DFT results

Formula	Space group	Case	Method	Remark	Result
Ba3SiO	#74	-	HSE06	-	effective mass of electrons 0.20 mₑ
PrCu2Ge2	#139	-	r²SCAN	-	real dielectric function ε_1(633 nm) -0.53; imaginary part of the relative permittivity at 633 nm 17
Mg2MnAsO6	#1	-	r2SCAN+U	-	mean Bader effective charge Q_B of Mg 1.76 e; mean Bader effective charge Q_B of Mn 1.84 e; mean Bader effective charge Q_B of As 2.84 e; mean Bader effective charge Q_B of O -1.37 e
bismuth zinc titanate	#8	-	r2SCAN+rVV10 shifted to the HSE06 gap	-	long-wavelength refractive index 2.21; ion-clamped dielectric constant 4.89; RI at 589 nm 2.28; birefringence in the long-wavelength limit 0.045; optical anisotropy Δn (589 nm) 0.057; Abbe number 26
NaI	Fm-3m	-	r²SCAN	-	elastic constant C66 8.3 GPa
antimony(III) oxyfluoride	#11	-	r2SCAN+rVV10 shifted to the HSE06 gap	-	direct absorption edge (α = 1 μm⁻¹) 4.40 eV; theoretical E_onset − E_g 0.13 eV; direct absorption edge (α = 10 μm⁻¹) 4.98 eV; direct contribution to the absorption coefficient at 589 nm 0.00 per μm; ideal solar cell efficiency for a 0.5 μm thick absorber with direct absorption only 0.0 %
MgAg2GeS4	P-42m	-	r²SCAN	-	effective mass of electrons 0.31 mₑ
Nb2RhAu	#123	-	r²SCAN	-	shear modulus μ 97.7 GPa; Young modulus 255 GPa; Poisson's ratio 0.31; crystal density 12.4 g/cc; bulk modulus (K) 219 GPa; universal anisotropy factor A_U 1.7
Hf2GaSb3	#115	-	PET-MAD-S 1.6 (machine-learned potential)	without LO-TO splitting	highest optical phonon frequency at Γ 183 cm^-1
(11-20) Cu3Al4 surface	#166	d_slab = 4.2 Å	r2SCAN+D3(BJ)	-	WF 4.5 eV
NaDyTi2O6	#31	-	r2SCAN+U	-	crystal density 5.71 g/cc; decomposition energy ΔE_d (compound minus competing phases) 28 meV atom⁻¹
B2NP	#115	-2% uniaxial strain parallel to [001]	HSE06	-	theoretical smallest valence-to-conduction band gap at the same k-point 1.383 eV
WPtCu	#129	-	r²SCAN	-	theoretical band gap with SOC 0.00 eV
Zr5Fe4Ag	#123	-	r²SCAN	-	real dielectric function ε_1(633 nm) 2.0; imaginary part of the relative permittivity at 633 nm 20
Sc2TiO5	#36	T = 600 K	r²SCAN	-	a-axis lattice thermal conductivity 4.9 W/mK; b-axis lattice thermal conductivity 4.0 W/mK; lattice thermal conductivity along the c axis 4.6 W/mK
Sc2MgIr2	#71	-	r²SCAN	-	shear modulus μ 27.3 GPa; Young modulus 76.5 GPa; Poisson's ratio 0.40; crystal density 9.08 g/cc; bulk modulus (K) 126 GPa; universal anisotropy factor A_U 8.0
α-alumina	-	C_Al–O_i center	r²SCAN	C_Al–O_i(-7) is lower with its parts further apart; the host may rearrange around C_Al–O_i(-7); some electrons of C_Al–O_i(-7) may be the host's own; C_Al–O_i(-7) may not be converged	metastable (−6/−7) CTL above the VBM 6.63 eV
Hf2ZrSe4Te2	#8	-	rev-vdW-DF2	-	formation energy per atom -1.2 eV/atom
ScHf2AgN	P4/mmm	-	r²SCAN	-	first-neighbor distance r(Hf–N) 2.20 Å; first-neighbor distance r(Sc–N) 2.20 Å; first-neighbor distance r(Hf–Ag) 3.11 Å
BSeF	#156	T = 300 K	r2SCAN+rVV10	-	a-axis lattice thermal conductivity 24 W/mK; b-axis lattice thermal conductivity 24 W/mK
KBeN	#139	-	r²SCAN	-	total magnetic moment per atom 0.0 μB/atom
Cs3Ba2USe6	#12	T = 300 K	r2SCAN+rVV10	-	phononic part of the thermal conductivity 1.0 W/mK; lattice thermal conductivity κ_pure of isotopically pure material 1.0 W/mK; lattice thermal conductivity at a grain size of 100 nm 0.77 W/mK; thermal diffusivity due to phonons 0.91 mm²/s; constant-volume heat capacity 1.09 MJ/(m³ K); heat-capacity-weighted anharmonic phonon linewidth as a percentage of frequency 2.4
CaMnRhSi2	#119	-	r²SCAN	-	bare Drude plasma energy 3.66 eV; smallest eigenvalue of the unscreened plasma frequency tensor 3.59 eV; lowest plasmon energy 16.88 eV; solar absorptance of an opaque sample 48 %; luminous transmittance T_lum for a 10 nm thin film 29 %; width of the hyperbolic frequency range 0.00 eV
BaCa2I6	#162	-	derived from HSE06, and from the study of self-trapping (r2SCAN+rVV10, with the carrier's self-interaction removed), with any spin-orbit correction	-	theoretical bandgap with any SOC correction, minus the depth of the hole polaron level 2.85 eV
YbPo	#225	-	r2SCAN + SOC	The undoped crystal's own electrons and holes change the coefficient by 10 μV/K or more up to 10²¹ per cm³ at 300 K, up to 10²¹ at 600 K and up to 10²¹ at 900 K, and the second set's often at heavier doping and lower temperature too. Those values, of which some even have their sign reversed, hang on the overlap, and on giving electrons and holes the same relaxation time. r2SCAN can close a real gap. HSE06 gives these bands a gap of 0.45 eV; The holes are so heavy that they may hop rather than move in bands, which the calculation assumes	Seebeck coefficient α at 300 K without doping -72 uV/K; Seebeck coefficient α at 600 K without doping -76 uV/K; Seebeck coefficient α at 900 K without doping -78 uV/K
Ni9AlSi2	#123	-	r²SCAN	-	bulk modulus K 227 GPa
BaScPd2	#123	-	r²SCAN	-	formation energy per atom -0.7 eV/atom
PbU2S5	#14	-	r²SCAN	-	theoretical minimum direct energy gap 0.27 eV; theoretical band gap with SOC 0.20 eV
HfZr2Ni2	#12	-	r²SCAN	-	formation energy per atom -0.3 eV/atom
Sr3USc2P6	#12	-	HSE06	-	theoretical band gap 1.4 eV
MnSe(100) [Fm-3m] with a Sb2Te(0001) [P-3m1] overlayer	-	-	r2SCAN+rVV10	this method failed a lab check: work of separation	interface separation energy 0.46 J m⁻²
Pb4Sn4SeTe7	R3m	-	GGA-PBEsol	-	theoretical smallest valence-to-conduction band gap at the same k-point 0.182 eV